When 8H-TaCrBa2O6 is calculated with r²SCAN+U, the vibrational contribution to the entropy at 50 K is 16 J/(mol K), the vibrational contribution to the entropy at 100 K is 59 J/(mol K), the vibrational contribution to the entropy at 200 K is 148 J/(mol K), the vibrational contribution to the entropy at 298 K is 220 J/(mol K), the vibrational contribution to the entropy at 600 K is 374 J/(mol K) and the vibrational contribution to the entropy at 1000 K is 496 J/(mol K).
When tetragonal In4Ba in I4/mmm, no. 139 is calculated with r²SCAN, the vibrational contribution to the entropy at 50 K is 54.5 J/(mol K), the vibrational contribution to the entropy at 100 K is 119.0 J/(mol K), the vibrational contribution to the entropy at 200 K is 199.0 J/(mol K), the vibrational contribution to the entropy at 298 K is 247.5 J/(mol K), the vibrational contribution to the entropy at 600 K is 334.0 J/(mol K) and the vibrational contribution to the entropy at 1000 K is 397.5 J/(mol K).